Computed values

According to r2SCAN+U, HfNiO4Zn (space group No. 74) has a C11 of 240 GPa, a C12 of 106 GPa, a C13 of 134 GPa, a C22 of 355 GPa, a C23 of 128 GPa and a C33 of 209 GPa.
At the r²SCAN level, Mg8RuZn2 (space group No. 12) shows a C44 of 36.6 GPa, a C55 of 11.3 GPa, a C66 of 27.5 GPa, a C15 of -8.0 GPa, a C25 of 2.2 GPa and a C35 of 8.1 GPa.
At the r²SCAN level, CuNiZn (space group No. 15) shows a C44 of 52.2 GPa, a C55 of 51.0 GPa, a C66 of 72.5 GPa, a C15 of 30.5 GPa, a C25 of -33.0 GPa and a C35 of 0.0 GPa.
According to r²SCAN, IrLa2Ni3 (space group No. 166) has a C11 of 173 GPa, a C12 of 111 GPa, a C13 of 102 GPa, a C33 of 182 GPa, a C44 of 38.6 GPa and a C14 of 6.6 GPa.
At the r²SCAN level, LaAu3Al (space group P63/mmc) (remark: elastically unstable) shows a C11 of 91.8 GPa, a C12 of 144 GPa, a C13 of 72.7 GPa, a C33 of 133 GPa and a C44 of 22.5 GPa.
At the r²SCAN level, NNbSnTi2 (space group No. 63) shows a C44 of 35.9 GPa, a C55 of 59.5 GPa and a C66 of 97.1 GPa.
At the r²SCAN level, RbCuPdF5 (space group Pnma) shows a C44 of 27.4 GPa, a C55 of 11.2 GPa and a C66 of 19.5 GPa.
At the r²SCAN level, B2BaLaPt8 (space group No. 191) shows a C11 of 255 GPa, a C12 of 140 GPa, a C13 of 121 GPa, a C33 of 304 GPa and a C44 of 53.7 GPa.
At the r²SCAN level, Pt8Sc (space group No. 139) shows a C11 of 375 GPa, a C12 of 158 GPa, a C13 of 205 GPa, a C33 of 329 GPa, a C44 of 110 GPa and a C66 of 65.3 GPa.
According to r2SCAN+rVV10, C12H8CdN4O2 (space group No. 14) has a C44 of 24.0 GPa, a C55 of 18.3 GPa, a C66 of 14.9 GPa, a C15 of 22.6 GPa, a C25 of 13.7 GPa and a C35 of 17.5 GPa.
According to r²SCAN, Mo5Nb4V (space group No. 123) has a C11 of 390 GPa, a C12 of 145 GPa, a C13 of 148 GPa, a C33 of 395 GPa, a C44 of 47.0 GPa and a C66 of 50.0 GPa.
At the r2SCAN+rVV10 level, C4H7LiO2 (space group No. 14) shows a C46 of -2.2 GPa.
At the r2SCAN+rVV10 level, Sr2SnS3 (space group Immm) shows a C44 of 19.8 GPa, a C55 of 56.1 GPa and a C66 of 20.6 GPa.
According to r²SCAN, Cu3Si2Y (space group No. 12) has a C11 of 196 GPa, a C12 of 82.7 GPa, a C13 of 107 GPa, a C22 of 205 GPa, a C23 of 78.1 GPa and a C33 of 182 GPa.
At the r²SCAN level, CaF4Ge (space group No. 38) shows a C44 of 24.2 GPa, a C55 of 24.3 GPa and a C66 of 22.0 GPa.
According to r²SCAN, ilmenite-type LiTaO3 (space group R-3) has a C15 of -7.0 GPa.